First-principles data

Y6CuZn5 (space group Immm) / r²SCAN / free-carrier plasma frequency: 3.54 eV / r.m.s. Fermi speed: 3.61 ×10⁵ m/s / interconnect figure of merit ρλ: 15.1 ×10⁻¹⁶ Ω m² / plasma frequency along the direction where it is lowest: 3.52 eV / largest intraband plasma frequency: 3.57 eV / ρλ product along the best axis: 14.8 ×10⁻¹⁶ Ω m²
orthorhombic Sc3Co2Ge3 (space group Cmcm) / r²SCAN / real part of the relative permittivity at 633 nm: 2.6 / imaginary part of the dielectric constant at a wavelength of 633 nm: 18
tetragonal Ba2TaO4 (space group I4/mmm) / PBEsol+SOC / (1/ρ)(dρ/dT) at 300 K: 0.42 % per K / ρ(77 K): 4.1 micro-ohm cm / 8 nm wire resistivity at 300 K along the best of three axes: 48 micro-ohm cm / 300 K current-weighted mean free path of conduction electrons: 6.9 nm / τ_Drude (300 K): 13 fs / electronic thermal conductivity from the Wiedemann–Franz law at 300 K: 20 W/m-K
monoclinic S (space group P21/c), -2.4% uniaxial strain along [001] / HSE06+D3 / maximum first-shell S–neighbour separation r_max: 2.052 Å / mean ε_trans: 0.414 %